Simulation summary

According to revTPSS, tetragonal Hf3Mn2Co (P4/mmm, No. 123) has a density ρ of 12.82 g/cm^3 and an electronic density of states at the Fermi level N(E_F) of 0.68 per eV per atom. According to r²SCAN+rVV10, triclinic Ba(OH)Br·4H2O (P-1, No. 2) has a distance to the convex hull of 4 meV per atom, an E_coh of 3.81 eV per atom and a density ρ of 2.86 g/cm^3. At the DFT-r2SCAN level, Mo2Rh9Zn (P4/mmm) shows a R(450 nm) of 73 %, a R(550 nm) of 75 %, a R(633 nm) of 72 % and a R(650 nm) of 71 %. At the DFT-r2SCAN level, tetragonal ZnGa4 (P4/mmm, No. 123) shows a shortest Ga–Ga distance of 2.61 Å and a shortest Zn–Ga bond length of 2.67 Å.